First-principles data

1. cubic CuAu3 (111) on tetragonal CdAs2 (110): r2SCAN+rVV10 with HSE06 band edges (remark: this method failed a lab check: a barrier's change between two metals on one substrate) electron barrier 0.363 eV, hole barrier 0.547 eV
2. Bi11Co2O20 [P1]: r2SCAN+U electron density of states mass 2.9 m_e, effective density of conduction states at 300 K 1.3e+20 per cm³, distance to the next conduction band of its spin 0.07 eV, distance to the conduction bottom of the other spin 0.17 eV, hole mass 1.7 m_e, hole density of states mass 1.0 m_e
3. Gd7O12 [R-3], at 300 K: r2SCAN (remark: metallic, and in good metals electrons carry most of the heat; the lattice part leaves out scattering by electrons, so may be too high) lattice thermal conductivity 3.2 W/(m K), isotopically pure lattice thermal conductivity 3.2 W/(m K), lattice thermal conductivity in 100 nm grains 2.4 W/(m K), lattice thermal diffusivity 1.3 mm²/s, isochoric heat capacity 2.42 MJ/(m³ K), heat capacity weighted anharmonic linewidth percent of frequency 2.9
4. Bi2 La1 Pd2 [P4/nmm]: r2SCAN+rVV10 colour CIELAB (L*) 77, colour CIELAB (a*) -4, colour CIELAB (b*) 6, colour CIELAB (C*) 7
5. Cl5 F1 Ge1 Rb2 [I4mm]: r2SCAN+rVV10 energy above hull 21 meV/atom, cohesive energy 3.37 eV/atom, density 3.19 g/cm³
6. Ge2 Mg1 Ru2 [P4/mbm]: r2SCAN electrons per atom (filled shells, Ru 4d) 7.7, band centre from the Fermi level (filled shells, Ru 4d) -2.69 eV, electrons per atom (filled shells, Ge 4s) 1.3, band centre from the Fermi level (filled shells, Ge 4s) -10.11 eV, electrons per atom (filled shells, Ge 4p) 2.9, band centre from the Fermi level (filled shells, Ge 4p) -4.53 eV
7. Al1 Ni1 Ti2 [I4/mmm]: PBEsol volume 14 Å³/atom
8. Ac1 O12 Sb5 [R-3m]: r2SCAN field gradient Vzz (Ac) 2.91 ×10²¹ V/m², field gradient's asymmetry (Ac) 0.00
9. monolayer PtSe2 on NiAl(110): r2SCAN+rVV10 unrelaxed work of separation 1.074 J/m², spacing 2.331 Å, work function of the contact 4.901 eV, change of vacuum level on adding the sheet 0.013 eV
10. cubic PbSe (100) deposited on trigonal PtS2 (0001): r2SCAN+rVV10 with HSE06 band edges valence offset (film less substrate) 0.87 eV
11. C13H14Cl2N2O2RuS [P-1]: r2SCAN+rVV10 volume 11 Å³/atom
12. UZnGa [P63/mmc]: PBEsol (remark: without LO-TO splitting) highest zone-center phonon 192 cm-1
13. K2Fe(PO4)2 [P-3]: r2SCAN+U energy above hull 82 meV/atom, density 2.77 g/cm³
14. Ge3 Nb10 V7 [C2/m]: r2SCAN theoretical band gap 0.0 eV
15. PdAuNiSn2 [P3m1], Sb substituting for Sn (next to 3 Ni and 3 Pd), 1 in 12: HSE06 substitution energy 0.3 eV
16. Ag1 I4 Mg1 Na1 [Imma]: r2SCAN+rVV10 field gradient Vzz (Na) 0.33 ×10²¹ V/m², field gradient's asymmetry (Na) 0.34, quadrupole coupling size (Na) 0.823 MHz, highest NQR line (Na) 0.419 MHz, field gradient Vzz (Ag) 0.87 ×10²¹ V/m², field gradient's asymmetry (Ag) 0.57